formula & symmetry & theory & result \\
\hline
AsCoO$_{4}$ & C2/m & r2SCAN+U+rVV10 & energy of exfoliation 20.5 meV/Å^2; E$_{exfoliation}$ 47 meV per atom; interlayer binding energy for an energetically more favourable stacking 21.2 meV/Å^2; ionisation energy of the monolayer 8.65 eV \\
Al$_{7}$Cr$_{3}$Te$_{14}$ & P-3 & r2SCAN+rVV10 & energy of exfoliation 15.2 meV/Å^2 \\
PtSe$_{2}$ & R-3m & r2SCAN+rVV10 & energy of exfoliation 20.1 meV/Å^2; E$_{exfoliation}$ 79 meV per atom; interlayer binding energy for an energetically more favourable stacking 22.1 meV/Å^2 \\
PbBi2O4 & P2 & optB86b-vdW & energy of exfoliation 21.2 meV/Å^2 \\
3R-S$_{2}$W & - & r2SCAN+D4 & energy of exfoliation 20.3 meV/Å^2 \\
AgBr$_{4}$Mg & P-1 & r2SCAN+rVV10 & energy of exfoliation 12.4 meV/Å^2; E$_{exfoliation}$ 54 meV per atom; ionisation energy of the monolayer 6.84 eV; monolayer electron affinity 6.43 eV \\
Hf$_{5}$Te$_{2}$ & I4/mmm & r2SCAN+D4 & energy of exfoliation 20.7 meV/Å^2; exfoliation energy without dispersion correction 8.4 meV/Å^2 \\
FeSe$_{5}$V$_{2}$ & Cmcm & r2SCAN+rVV10 & energy of exfoliation 19.59 meV/Å^2 \\
Br$_{6}$FeIr & P-31c & r2SCAN+U+rVV10 & energy of exfoliation 14.61 meV/Å^2 \\
GaInS$_{3}$ & R3m & r2SCAN+rVV10 & energy of exfoliation 21.8 meV/Å^2 \\
BiBr$_{8}$Hg$_{2}$Tl & P-1 & r2SCAN+rVV10 & energy of exfoliation 13.4 meV/Å^2; E$_{exfoliation}$ 73 meV per atom; ionisation energy of the monolayer 6.91 eV; monolayer electron affinity 4.23 eV \\
C$_{2}$H$_{8}$CaO$_{6}$P$_{2}$ & C2/c & r2SCAN+rVV10 & energy of exfoliation 9.7 meV/Å^2; E$_{exfoliation}$ 10 meV per atom; ionisation energy of the monolayer 6.51 eV; monolayer electron affinity 0.43 eV \\
Cu$_{2}$PdTe$_{6}$ & P-31m & r2SCAN+rVV10 & energy of exfoliation 54.2 meV/Å^2; E$_{exfoliation}$ 250 meV per atom; monolayer DOS at E$_{F}$ 0.82 per eV per atom; work function of the layer 4.99 eV; layer thickness z$_{max}$ − z$_{min}$ from atomic coordinates 3.09 Å \\
InGeTe3 & P-31m & r2SCAN+rVV10 & energy of exfoliation 16.7 meV/Å^2; E$_{exfoliation}$ 74 meV per atom; ionisation energy of the monolayer 5.54 eV; monolayer electron affinity 4.22 eV \\
SSe$_{3}$SnZr & Pmn2$_{1}$ & r2SCAN+rVV10 & energy of exfoliation 16.4 meV/Å^2; E$_{exfoliation}$ 68 meV per atom; interlayer binding energy for an energetically more favourable stacking 17.1 meV/Å^2; monolayer DOS at E$_{F}$ 0.09 per eV per atom; band overlap energy of an isolated layer 0.06 eV \\
AsSi & P-3m1 & r2SCAN+D4 & energy of exfoliation 15.1 meV/Å^2 \\
Se$_{4}$SnTa & C2/m & r2SCAN+rVV10 & energy of exfoliation 19.3 meV/Å^2; E$_{exfoliation}$ 80 meV per atom; monolayer DOS at E$_{F}$ 0.52 per eV per atom; work function of the layer 5.36 eV; layer thickness z$_{max}$ − z$_{min}$ from atomic coordinates 3.09 Å \\
Ga$_{2}$Se$_{3}$ & R-3m & r2SCAN+D4 & energy of exfoliation 17.6 meV/Å^2; exfoliation energy without dispersion correction 3.74 meV/Å^2 \\
Cl$_{6}$Mo$_{2}$NaO$_{2}$ & C2/m & r2SCAN+U+rVV10 & energy of exfoliation 13.4 meV/Å^2; E$_{exfoliation}$ 48 meV per atom; interlayer binding energy for an energetically more favourable stacking 13.8 meV/Å^2; monolayer DOS at E$_{F}$ 0.24 per eV per atom; work function of the layer 6.74 eV \\
NiSe$_{7}$Ta$_{2}$ & C2/m & r2SCAN+rVV10 & energy of exfoliation 23.3 meV/Å^2; exfoliation energy without dispersion correction 5.25 meV/Å^2 \\
C$_{5}$H$_{3}$CdN$_{5}$O$_{2}$ & P2$_{1}$/c & r2SCAN+rVV10 & energy of exfoliation 16.4 meV/Å^2; E$_{exfoliation}$ 17 meV per atom; ionisation energy of the monolayer 5.96 eV; monolayer electron affinity 3.46 eV; layer thickness z$_{max}$ − z$_{min}$ from atomic coordinates 12.49 Å \\
ClLiO$_{3}$S & C2/m & r2SCAN+rVV10 & energy of exfoliation 12.0 meV/Å^2; E$_{exfoliation}$ 33 meV per atom; ionisation energy of the monolayer 8.16 eV; monolayer electron affinity 2.32 eV; layer thickness z$_{max}$ − z$_{min}$ from atomic coordinates 6.85 Å \\
CeSiI & P-3m1 & r2SCAN+rVV10 & energy of exfoliation 15.1 meV/Å^2; E$_{exfoliation}$ 38 meV per atom; monolayer DOS at E$_{F}$ 1.74 per eV per atom; work function of the layer 4.40 eV; net magnetisation M of the isolated layer 1.04 μB per formula unit \\
TlSrSCl & R3m & r2SCAN+rVV10 & energy of exfoliation 19.4 meV/Å^2; E$_{exfoliation}$ 76 meV per atom; exfoliation energy of the unrelaxed monolayer 24.3 meV/Å^2; interlayer binding energy for an energetically more favourable stacking 19.9 meV/Å^2 \\
IOTi & Pmmn & r2SCAN+U+rVV10 & energy of exfoliation 16.5 meV/Å^2; E$_{exfoliation}$ 39 meV per atom; ionisation energy of the monolayer 5.61 eV \\
C$_{14}$H$_{15}$O$_{22}$S$_{4}$Sc$_{3}$ & P-1 & r2SCAN+rVV10 & energy of exfoliation 25.1 meV/Å^2; E$_{exfoliation}$ 38 meV per atom; exfoliation energy of the unrelaxed monolayer 38.4 meV/Å^2; ionisation energy of the monolayer 8.01 eV \\